DFT results

1. LaGdCu2O2Te2 [P4mm, tetragonal]: r²SCAN average volume per atom 19.7 Å3/atom
2. MgZn2(AsO4)2 [P21/c, monoclinic], As vacancy defect, growth conditions most conducive to defect formation: r2SCAN with HSE06 band edges E_form at the VBM (q = -3) 15.78 eV, E_form at the VBM (q = -4) 20.28 eV, E_form at the VBM (q = -5) 24.56 eV
3. TiAgF6 [P-1, triclinic]: DFT-LDA highest spin magnetic moment among all atomic sites 0.567 μ_B
4. VNi6Al [P63/mmc]: r²SCAN B0 226 GPa